First-principles data

We ran r²SCAN with HSE06 band edges on a Ca-for-Rb substitution (CaRb) in RbH₂PO₃ (space group P2₁/c, No. 14) (site 4e at 0.05 0.02 0.23, in equilibrium with the phases into which the crystal would decompose) and found that its E_form (E_F at midgap) is 1.30 eV.
We ran r²SCAN+rVV10 with HSE06 band edges on a Pr-for-Ba substitution (PrBa) in perovskite BaZrS₃ (in the growth that favours it most) and found that its E_form (E_F at midgap) is -0.80 eV.
When a H interstitial defect (Hᵢ) in skutterudite Co₂Ge₃Te₃ (in the growth that favours it most) is calculated with r²SCAN with HSE06 band edges, the E_form (E_F at midgap) is 1.26 eV.
When a Eu-for-Li substitution (EuLi) in (H₃O)LiSO₄ (space group Pna2₁, No. 33) (in the growth that favours it most) is calculated with r²SCAN with HSE06 band edges (remark: further charges may be stable), the E_form (E_F at midgap) is 3.04 eV.
When interstitial H in Sr6Al7O16F (space group I-42d) (in the growth that favours it most) is calculated with r²SCAN with HSE06 band edges, the E_form (E_F at midgap) is 0.47 eV.
When a Se-for-Cl substitution (SeCl) in Cd₂AsCl₂ (space group P2₁/c, No. 14) (site 4e at 0.42 0.2 0.92, in the growth that favours it most) is calculated with r²SCAN+rVV10 with HSE06 band edges, the E_form (E_F at midgap) is 0.22 eV.
When interstitial Bi (Biᵢ) in Bi₂(SeO₃)₃ (space group P2₁/c, No. 14) (in the growth that favours it most) is calculated with r²SCAN with HSE06 band edges (remark: further charges may be stable), the E_form (E_F at midgap) is 3.08 eV.
When Ag vacancy in Ag2HgSiS4 (space group I-42m) (in the growth that favours it most) is calculated with r²SCAN with HSE06 band edges, the E_form (E_F at midgap) is 0.20 eV.
When an O vacancy defect (VO) in Ba₂Al₂O₅ (space group Imma, No. 74) (site 4c at 0.25 0.25 0.25, in the growth that favours it most) is calculated with r²SCAN with HSE06 band edges (remark: further charges may be stable; The perfect crystal gains by a distortion that a defect or a carrier set off in another calculation, so it is probably unstable at 0 K, and these numbers are for the undistorted form; From another starting structure this defect rearranged the whole cell, so a lower form exists, its energies are upper limits, and its levels may be wrong), the E_form (E_F at midgap) is 0.83 eV.
When N on O's site in AgAsTeO6 (space group P-31c) (in equilibrium with the phases into which the crystal would decompose) is calculated with r²SCAN with HSE06 band edges, the E_form (E_F at midgap) is 4.23 eV.
When Ge vacancy in K2GeAs2 (space group Ibam) (in the growth that favours it most) is calculated with r²SCAN+rVV10 with HSE06 band edges, the E_form (E_F at midgap) is 1.24 eV.
When Ag on Ca's site in CaAgSbTe3 (space group P21/m) (in the growth that favours it most) is calculated with r²SCAN+rVV10 with HSE06 band edges, the E_form (E_F at midgap) is -0.24 eV.
When Cl on O's site in SrAl4O7 (space group C2/c) (site 4e at 0 0.47 0.25, in the growth that favours it most) is calculated with r²SCAN with HSE06 band edges (remark: further charges may be stable), the E_form (E_F at midgap) is 1.41 eV.
We ran r²SCAN with HSE06 band edges on a Se vacancy defect (VSe) in La₂O₂Se (space group P-3m1, No. 164) (in the growth that favours it most) and found that its E_form (E_F at midgap) is -0.87 eV.
When a N-for-O substitution (NO) in orthorhombic Zr₂WO₄(PO₄)₂ (site 8d at 0.07 0.35 0.87, in the growth that favours it most) is calculated with r²SCAN with HSE06 band edges, the E_form (E_F at midgap) is 3.17 eV.
When a Fe-for-Zn substitution (FeZn) in ZnAlPSe (space group R3m, No. 160) (in the growth that favours it most) is calculated with r²SCAN with HSE06 band edges (remark: further charges may be stable), the E_form (E_F at midgap) is 0.95 eV.